Simulation summary

InGaN₂ (No. 122)
functional: PBEsol
wavenumber of the lowest-lying optical phonon at the Brillouin zone centre (negative if imaginary): 137.6 1/cm
mean linear thermal expansivity at 300 K: 3.860 ppm/°C
overall Grueneisen parameter (T = 300 K): 0.787
C_p at 300 K: 75.24 J/(mol K)
entropy (298.15 K): 79.16 J/(mol K)

HfS₂ (hafnium disulfide) (No. 14)
functional: PET-OMAD-S (machine-learned potential)
wavenumber of the lowest-lying optical phonon at the Brillouin zone centre (negative if imaginary): 70.97 1/cm
mean linear thermal expansivity at 300 K: 6.147 ppm/°C
overall Grueneisen parameter (T = 300 K): 0.576
C_p at 300 K: 68.10 J/(mol K)
entropy (298.15 K): 89.01 J/(mol K)

Sc₃BPb (No. 221)
functional: PET-OMAD-S (machine-learned potential)
wavenumber of the lowest-lying optical phonon at the Brillouin zone centre (negative if imaginary): 107.4 1/cm
mean linear thermal expansivity at 300 K: 10.18 ppm/°C
overall Grueneisen parameter (T = 300 K): 1.327
C_p at 300 K: 111.10 J/(mol K)
entropy (298.15 K): 149.65 J/(mol K)

Na₂O (sodium oxide) (No. 225)
functional: PBEsol
wavenumber of the lowest-lying optical phonon at the Brillouin zone centre (negative if imaginary): 238.3 1/cm
mean linear thermal expansivity at 300 K: 26.95 ppm/°C
overall Grueneisen parameter (T = 300 K): 1.504
C_p at 300 K: 69.27 J/(mol K)
entropy (298.15 K): 75.27 J/(mol K)
measured: heat capacity 71.43 J/(mol K) (298.15 K), standard entropy 75.1 J/(mol K) (298 K)

Cd₃SnSe₄ (No. 123)
functional: PET-OMAD-S (machine-learned potential)
wavenumber of the lowest-lying optical phonon at the Brillouin zone centre (negative if imaginary): 28.77 1/cm
mean linear thermal expansivity at 300 K: 17.93 ppm/°C
α_⊥c(300 K): 18.12 ppm/°C
α_c at 300 K: 17.54 ppm/°C
overall Grueneisen parameter (T = 300 K): 1.962
C_p at 300 K: 201.76 J/(mol K)

InBNSb (No. 160)
functional: PBEsol
wavenumber of the lowest-lying optical phonon at the Brillouin zone centre (negative if imaginary): 79.41 1/cm
mean linear thermal expansivity at 300 K: 7.153 ppm/°C
α_⊥c(300 K): 6.609 ppm/°C
α_c at 300 K: 8.240 ppm/°C
overall Grueneisen parameter (T = 300 K): 1.086
C_p at 300 K: 78.88 J/(mol K)

NbCo₂Al (No. 123)
functional: PBEsol
wavenumber of the lowest-lying optical phonon at the Brillouin zone centre (negative if imaginary): 166.2 1/cm
mean linear thermal expansivity at 300 K: 8.895 ppm/°C
overall Grueneisen parameter (T = 300 K): 1.836
C_p at 300 K: 93.04 J/(mol K)
entropy (298.15 K): 107.60 J/(mol K)

ScInN₂ (No. 122)
functional: PET-OMAD-S (machine-learned potential)
wavenumber of the lowest-lying optical phonon at the Brillouin zone centre (negative if imaginary): 128.9 1/cm
mean linear thermal expansivity at 300 K: 3.215 ppm/°C
overall Grueneisen parameter (T = 300 K): 0.608
C_p at 300 K: 77.12 J/(mol K)
entropy (298.15 K): 81.60 J/(mol K)

MnP-type platinum monogermanide (PtGe)
functional: PBEsol
wavenumber of the lowest-lying optical phonon at the Brillouin zone centre (negative if imaginary): 48.17 1/cm
mean linear thermal expansivity at 300 K: 10.44 ppm/°C
overall Grueneisen parameter (T = 300 K): 2.133
C_p at 300 K: 49.04 J/(mol K)
entropy (298.15 K): 76.16 J/(mol K)

RuAl (P63/mmc)
functional: PET-OMAD-S (machine-learned potential)
wavenumber of the lowest-lying optical phonon at the Brillouin zone centre (negative if imaginary): 89.10 1/cm
mean linear thermal expansivity at 300 K: 8.549 ppm/°C
α_⊥c(300 K): 7.253 ppm/°C
α_c at 300 K: 11.14 ppm/°C
overall Grueneisen parameter (T = 300 K): 1.653
C_p at 300 K: 45.80 J/(mol K)

sudburyite (palladium antimonide) (PdSb)
functional: PET-OMAD-S (machine-learned potential)
wavenumber of the lowest-lying optical phonon at the Brillouin zone centre (negative if imaginary): 89.35 1/cm
mean linear thermal expansivity at 300 K: 12.38 ppm/°C
α_⊥c(300 K): 8.423 ppm/°C
α_c at 300 K: 20.30 ppm/°C
overall Grueneisen parameter (T = 300 K): 2.084
C_p at 300 K: 49.58 J/(mol K)

A15 Zr3Au (Pm-3n)
functional: PBEsol
wavenumber of the lowest-lying optical phonon at the Brillouin zone centre (negative if imaginary): 88.88 1/cm
mean linear thermal expansivity at 300 K: 8.743 ppm/°C
overall Grueneisen parameter (T = 300 K): 1.672
C_p at 300 K: 100.28 J/(mol K)
entropy (298.15 K): 156.68 J/(mol K)